D019 MoRh3 by r²SCAN -> bulk modulus 297 GPa
L12 Al3Y (Pm-3m, no. 221) by PET-MAD-S 1.6 (machine-learned potential) -> bulk modulus 70 GPa
monoclinic O2RbSb (C2/c, no. 15) by r²SCAN with independent particles and HSE06's gap, at 589 nm -> birefringence at 589 nm, if that lies below the direct gap 0.179, refractive index at 589 nm, if that lies below the direct gap 1.93
tetragonal AsCu2F (P-4m2, no. 115) by GGA-PBEsol (remark: without LO-TO splitting) -> highest zone-center phonon 292 cm⁻¹